DFT results

Crystal & Space group & Functional & Remark & Net magnetic moment [μB per atom] & lab value \\
\hline
O1 Rb2 Se2 Sn1 & C2/m, #12 & r²SCAN+rVV10 & - & 0.0 & - \\
BiHgF5 & P3m1 & HSE06 & - & 0.0 & - \\
cubic strontium zirconate & - & HSE06 & - & 0.0 & - \\
Sr2PtTl4In4 & P4/mmm & r2SCAN & - & 0.0 & - \\
magnesium tin nitride (MgSnN$_2$) & P4/mmm, #123 & r2SCAN & - & 0.0 & - \\
Co1 Li1 Nb1 O6 Ti1 & R3, #146 & r²SCAN+U & - & 0.0 & - \\
As3 B4 O16 Sb1 & P$\bar{4}$, #81 & r²SCAN+rVV10 & - & 0.0 & - \\
F8 I1 Sc3 & Amm2, #38 & r2SCAN & - & 0.0 & - \\
Al2 O5 Si1 & C2/c, #15 & PBE & - & 0.0 & - \\
Ge1 Mo1 Si1 & P4/nmm, #129 & r2SCAN & - & 0.0 & - \\
EuGaGe & P63/mmc & r2SCAN & - & 0.0 & - \\
Er1 Mg3 & Pm$\bar{3}$m, #221 & PBEsol & 4f moments left out & 0.0 & - \\
B1 zinc oxide & - & PBEsol & - & 0.0 & ZnO (P63mc): saturation moment per atom = 0.0045 μB (298 K, defect-induced, 480 nm sputtered oxygen-tuned film; thicker films diamagnetic, SQUID magnetometry) \\
Au3 Li1 Mn5 & C2, #5 & r2SCAN & - & 0.0 & - \\
Fe1 Th2 Y1 & Cmcm, #63 & LDA & - & 0.0 & - \\
F6 Li1 Pt1 Rh1 & P$\bar{3}$1c, #163 & r2SCAN & - & 0.0 & - \\